First-principles data

Ba2YGaTe5 in Cmc2_1, antisite Y on the Ga sublattice (Y_Ga), in the growth environment that most promotes this defect; r2SCAN+rVV10 with HSE06 band edges; formation energy with Fermi level in mid gap: 0.45 eV
Sr2YSbO6 in P2_1/c, Er replacing Y (Er_Y), in the growth environment that most promotes this defect; r2SCAN with HSE06 band edges (remark: further charges may be stable); formation energy with Fermi level in mid gap: 0.09 eV
MgZn3O4 in Cm, Zn vacancy, site 2a at 0.5 0 0.49, in the growth that favours it most; r2SCAN with HSE06 band edges (remark: further charges may be stable); formation energy with Fermi level in mid gap: 3.75 eV
RbGaCr2O8 in C2/m, Rb vacancy (V_Rb), host decomposition products as atomic reservoirs; r2SCAN with HSE06 band edges; formation energy with Fermi level in mid gap: 1.76 eV
zinc-blende GeSi in F-43m, O interstitial (O_i), in the growth environment that most promotes this defect; r2SCAN with HSE06 band edges (remark: further charges may be stable); formation energy with Fermi level in mid gap: 2.30 eV
tetragonal CdP2, O replacing P (O_P), 8b lattice site, (x, y, z) = (0.02, 0.02, 0.63), growth limit where this defect forms most easily; r2SCAN with HSE06 band edges (remark: further charges may be stable); formation energy with Fermi level in mid gap: 2.33 eV
Cu2MgSiTeSe3 in Cm, Zn replacing Cu (Zn_Cu), in the growth environment that most promotes this defect; r2SCAN with HSE06 band edges (remark: further charges may be stable); formation energy with Fermi level in mid gap: 0.79 eV
In2Te2Se in Cc, Te vacancy (V_Te), 4a site, fractional coordinates 0.15, 0.28, 0.9, growth limit where the defect forms most readily; r2SCAN+rVV10 with HSE06 band edges (remark: further charges may be stable); formation energy with Fermi level in mid gap: 1.83 eV
Cd2SiAs4 in Pnma, Ge replacing As (Ge_As), Wyckoff position 4c at (0.11, 0.25, 0.43), growth conditions giving the defect its lowest formation energy; r2SCAN with HSE06 band edges; formation energy with Fermi level in mid gap: 0.44 eV
Hg2As3Br in C2/c, Te replacing Br (Te_Br), in the growth environment that most promotes this defect; r2SCAN+rVV10 with HSE06 band edges; formation energy with Fermi level in mid gap: 0.77 eV
Ba4Ga2O7 in P2_1/c, Ba vacancy (V_Ba), 4e site, x = 0.25, y = 0.55, z = 0.79, in the growth limit that most favours the defect; r2SCAN with HSE06 band edges; formation energy with Fermi level in mid gap: 0.36 eV
GeSiO4 in P3_121, H interstitial (H_i), in the growth environment that most promotes this defect; r2SCAN with HSE06 band edges; formation energy with Fermi level in mid gap: 1.02 eV
C11H10Cu2I2N2S in P-1, Si replacing N (Si_N), 2i site at (0.13, 0.42, 0.38), in equilibrium with the host's decomposition products; r2SCAN+rVV10 with HSE06 band edges; formation energy with Fermi level in mid gap: 3.14 eV
Y2(CN2)3 in C2/m, H interstitial (H_i), in the growth environment that most promotes this defect; r2SCAN with HSE06 band edges; formation energy with Fermi level in mid gap: 1.12 eV
Ba2CaPd3O6 in Fmmm, O vacancy (V_O), 32p site at (0.19, 0.12, 0.4), at the chemical potential limit giving the lowest defect formation energy; r2SCAN with HSE06 band edges (remark: further charges may be stable); formation energy with Fermi level in mid gap: 1.65 eV
ZnIn2Se2S2 in P1, Se vacancy, site 1a at 0.92 0.86 0.27, in the growth that favours it most; r2SCAN+rVV10 with HSE06 band edges; formation energy with Fermi level in mid gap: 1.52 eV